Calculations on SrCa14Mg in P4/mmm with r2SCAN meta-GGA yield an elastic constant (C11) of 34.8 GPa, an elastic constant (C12) of 2.1 GPa, an elastic constant (C13) of 15.9 GPa, an elastic constant (C33) of 20.3 GPa, an elastic constant (C44) of 17.8 GPa and an elastic constant (C66) of 4.7 GPa.
Calculations on MgCr<sub>4</sub>Se<sub>8</sub> in No. 216 with r2SCAN meta-GGA yield a bulk modulus of 51 GPa.
With r2SCAN meta-GGA, we obtain for Ti4WGa3 in I4/mmm an energy of formation of -0.4 eV/atom.
Calculations on Mg4IrZn2 in R-3m with r2SCAN meta-GGA yield a width of hyperbolic range of 0.00 eV and a mean interband ε2 from 800 to 2500 nm of 25.
With r2SCAN with HSE06's shift, we obtain for a-Hf<sub>0.48</sub>Ti<sub>0.19</sub>Ta<sub>0.18</sub>Si<sub>0.15</sub>O<sub>2.09</sub> (remark: a learned potential made the glass) a calculated Tauc gap of 4.509 eV and a refractive index at 633 nm of 2.049.
Calculations on KPtO<sub>6</sub>I in No. 149 (+1.5% (11-20) biaxial strain) with HSE06+BSE yield an energy of the lowest bright exciton of 3.183 eV.
With r2SCAN meta-GGA, we obtain for Rb3Eu(BO3)2 in Pnnm an electrons per atom (filled shells, Rb 4p) of 5.9, a band centre from the valence band top (filled shells, Rb 4p) of -9.84 eV, an electrons per atom (filled shells, Eu 5d) of 1.3, a band centre from the valence band top (filled shells, Eu 5d) of -3.39 eV, an electrons per atom (filled shells, Eu 4f) of 6.2 and a band centre from the valence band top (filled shells, Eu 4f) of -1.07 eV.
Calculations on LiLaS<sub>2</sub> in No. 14 with r2SCAN meta-GGA yield an energy above hull of 0.0 meV/atom, a cohesive energy of 5.00 eV/atom and a density of 3.97 g/cm³.
Calculations on Mg8Cd3BeS12 in P1 with r2SCANh yield a net moment of 0.0 μB/atom.
Calculations on SrPd<sub>5</sub> in No. 216 with HSE06 hybrid DFT (remark: doubtful: it includes the strain energy of another functional's geometry) yield an energy of formation of -0.4 eV/atom.
Calculations on Rb<sub>2</sub>CdCl<sub>3</sub>F in No. 71 with r2SCAN+rVV10 yield a volume of 27 Å³/atom.
With r2SCAN+U+rVV10, we obtain for NaBiMnCl<sub>6</sub> in No. 163 a gap slope with pressure of -11.8 meV/GPa, a calculated gap slope with log volume of 0.29 eV, a calculated least direct gap slope with log volume of 0.29 eV, a log moment slope with log volume of 0.01 and a hydrostatic bulk modulus of 24.7 GPa.
Calculations on TiTe<sub>3</sub>O<sub>8</sub> in No. 206 with r2SCAN meta-GGA yield an elastic constant (C11) of 111 GPa, an elastic constant (C12) of 1.8 GPa and an elastic constant (C44) of 40.5 GPa.
Calculations on La2GeSe in C2/c with r2SCAN+rVV10 yield a states at the Fermi level of 0.16 per eV per atom.
Calculations on Ac<sub>5</sub>Np<sub>2</sub>S<sub>12</sub> in No. 12 with r2SCAN+rVV10 yield a volume of 30 Å³/atom.
With r2SCAN+rVV10, we obtain for MnTa<sub>2</sub>S<sub>6</sub> in No. 12 a rms displacement along one axis at 298 K (Mn) of 0.098 Å, a rms displacement along one axis at 298 K (Ta) of 0.080 Å and a rms displacement along one axis at 298 K (S) of 0.090 Å.